Ca$_3$NiSi$_3$ [C2/m, monoclinic] was studied in r2SCAN, where its interband ε$_2$ at 3 eV equals 11 and its interband ε$_2$ at 5 eV equals 7.0.